Computed values

Task: estimate the DFT (LDA) result for MoNi5 in Cmmm.
Answer: unit cell volume 129.7 Å³, number of atoms in the cell 12 and volume per atom 10.81 Å³

Q: What does r²SCAN+D4 give for TiSe7 in P21/m?
A: The unit cell volume (Z = 2) is 396.3 Å³.